Calculated properties

[HSE06] trigonal CdUTiO₆ (No. 163): calculated Eg = 3.8 eV